First-principles data

Compound, Symmetry, Theory, r2SCAN gap without SOC [eV]
TlAuH2F8, P-1, r2SCAN, 0.69